First-principles data

1. Bi2ZnZrO6 [No. 146], substitutional Li impurity at the Zn site (Li_Zn), in the growth environment that most promotes this defect: r²SCAN with HSE06 band edges formation energy with Fermi level at valence band top (charge -1) 1.85 eV